Computed values

Compound  Symmetry  Theory  Band centre from the Fermi level (filled shells, Se 4p) [eV]
InTiSe<sub>2</sub>  P-6m2  DFT (r2SCAN)  -3.24